Computed values

At the r2SCAN level, La$_4$ZnAl (space group C2/m) shows an Al 3p electron count per atom (filled states) of 1.9 and an occupied Al 3p band centre relative to E$_F$ of -1.50 eV.
At the r2SCAN level, V$_{12}$AuGa$_3$ (space group Pmmm) shows a Ga 4p electron count per atom (filled states) of 2.8 and an occupied Ga 4p band centre relative to E$_F$ of -2.89 eV.